{"compound": "TiSiO4", "space_group": "I-4", "method": "rigid-ion Morse (force field)", "unit cell volume [Å³]": 240.2, "number of formula units Z": 2, "volume per atom [Å³]": 20.01}
{"compound": "NbNi3", "space_group": "Pmmn", "method": "LDA", "unit cell volume [Å³]": 92.78, "number of atoms in the cell": 8, "volume per atom [Å³]": 11.60}
{"compound": "BaBAsO5", "space_group": "P3121", "method": "HSE06", "unit cell volume [Å³]": 331.2, "number of formula units Z": 3}
{"compound": "In3BN4", "space_group": "P3m1", "method": "r²SCAN", "unit cell volume (Z = 1) [Å³]": 106.3}
{"compound": "TiAgAu intermetallic", "space_group": "I4mm", "method": "PBEsol", "unit cell volume (6 atoms) [Å³]": 98.48, "volume per atom [Å³]": 16.41}
{"compound": "Ba2CdB6O12", "space_group": "R-3", "method": "PBE", "unit cell volume (hexagonal axes, 63 atoms) [Å³]": 808.8}
{"compound": "B2 ZrIr", "method": "HSE06+D3", "unit cell volume [Å³]": 34.04, "number of atoms in the cell": 2, "volume per atom [Å³]": 17.02}
{"compound": "Rb2Cu2SSe", "space_group": "Amm2", "method": "HSE06", "unit cell volume [Å³]": 391.0, "number of formula units Z": 2}
{"compound": "AlCo intermetallic", "space_group": "P4/mmm", "method": "PET-OMat-S (machine-learned potential)", "unit cell volume (Z = 1) [Å³]": 23.18}
{"compound": "PtCoSi (platinum cobalt silicide)", "space_group": "F-43m", "method": "TM", "unit cell volume (12 atoms) [Å³]": 161.7}
{"compound": "NbSiP", "space_group": "P4/nmm", "method": "r²SCAN", "unit cell volume [Å³]": 91.14, "number of atoms in the cell": 6}
{"compound": "LaPtNiZn intermetallic", "space_group": "R3m", "method": "r²SCAN", "unit cell volume (hexagonal axes, Z = 3) [Å³]": 234.7}
{"compound": "NaLiMgSi (sodium lithium magnesium silicide)", "space_group": "F-43m", "method": "r²SCAN", "unit cell volume [Å³]": 290.1, "number of formula units Z": 4, "volume per atom [Å³]": 18.13}
{"compound": "Fe5CoB2 (iron cobalt boride)", "space_group": "Pmn21", "method": "r²SCAN", "unit cell volume (Z = 2) [Å³]": 157.1, "volume per atom [Å³]": 9.820}
{"compound": "Fe3Sn intermetallic", "space_group": "Pm-3m", "method": "r²SCAN", "unit cell volume (Z = 1) [Å³]": 55.96, "volume per atom [Å³]": 13.99}
{"compound": "HfTi2VO8 (hafnium titanium vanadium oxide)", "space_group": "C222", "method": "PET-OMat-S (machine-learned potential)", "unit cell volume (Z = 2) [Å³]": 295.0}
{"compound": "Ti3Pd", "space_group": "Pm-3n", "method": "LDA", "unit cell volume [Å³]": 120.6, "number of formula units Z": 2}
{"compound": "Mn5Co24", "space_group": "I-43m", "method": "r²SCAN", "unit cell volume [Å³]": 658.9, "number of formula units Z": 2}
{"compound": "Pb2CdSn3Te6 (lead cadmium tin telluride)", "space_group": "C2/m", "method": "LDA", "unit cell volume (Z = 2) [Å³]": 734.7}
{"compound": "NbW2 intermetallic", "space_group": "Fd-3m", "method": "PBEsol", "unit cell volume (Z = 8) [Å³]": 411.3}
{"compound": "VSbO5", "space_group": "P4/nmm", "method": "vdW-DF2", "unit cell volume [Å³]": 206.2, "number of formula units Z": 2}
{"compound": "orthoferrite SmFeO3", "method": "vdW-DF3-opt2", "unit cell volume (Z = 4) [Å³]": 231.4}
{"compound": "CsPb2F5 (cesium lead fluoride)", "space_group": "I4/mmm", "method": "r²SCAN", "unit cell volume (Z = 2) [Å³]": 309.8, "volume per atom [Å³]": 19.36}
{"compound": "Co3Al intermetallic", "space_group": "P4/mmm", "method": "PET-OMat-S (machine-learned potential)", "unit cell volume (Z = 1) [Å³]": 45.44}